Simulation summary

## trigonal NaIrS$_2$ (space group P$\bar{3}$m1, #164)
LDA (VWN) results
average electron effective mass: 0.36 m₀

## monoclinic Hf$_4$Ni$_2$Al$_5$ (space group P2/m, #10)
DFT-r2SCAN results
Hf 5d partial density of states at the Fermi level per eV per Hf atom: 0.57
Ni 3d partial density of states at the Fermi level per eV per Ni atom: 0.35
Al 3p partial density of states at the Fermi level per eV per Al atom: 0.20